V₁₂FeGe₃ [Pmmm] | DFT-r2SCAN | magnetic moment: 0.71 μB/formula unit
CsLaTaNbO7 [Pc] | DFT-r2SCAN | magnetic moment: 0.00 μB/formula unit
Heusler Ni₂MnSn | DFT-PBEsol | magnetic moment: 3.99 μB/formula unit
Ag3ZrF8 [Pm-3m] | DFT-r2SCAN | magnetic moment: 1.00 μB/formula unit